DFT results

C₄H₈Cl₂CuN₂O₄ (space group C2/c) was studied in hybrid DFT (HSE06), where its calculated minimum direct band gap equals 3.29 eV. Se₃Tb₂ (space group Pnma) was studied in DFT (r2SCAN) (remark: 4f levels left out), where its calculated minimum direct band gap equals 0.64 eV.